compound & symmetry & case & theory & remark & result \\
\hline
TiCoCuGa & F-43m & at 4 GPa & PET-OMat-S (machine-learned potential) & without LO-TO splitting & ω_max(Γ) 263 cm-1 \\
Rh₂NbGe & I4/mmm & - & r²SCAN & metallic, and in good metals electrons carry most of the heat & bulk/shear modulus ratio 3.81; longitudinal wave speed cL 5.48 km/s; transverse sound velocity 2.42 km/s; average speed of sound 2.73 km/s; Debye temperature (ΘD) 331 K; minimum lattice contribution to the thermal conductivity 0.96 W/m-K \\
BaYPt & P4/nmm & - & r²SCAN & - & DOS(EF) 1.15 per eV per atom \\
Zr₂CoCu & Amm2 & - & r²SCAN & - & antiferromagnetic transition temperature 177 K; T_ord (mean field) 303 K; Weiss temperature 169 K; magnon bandwidth W 198 meV; maximum magnon propagation speed 41 km/s \\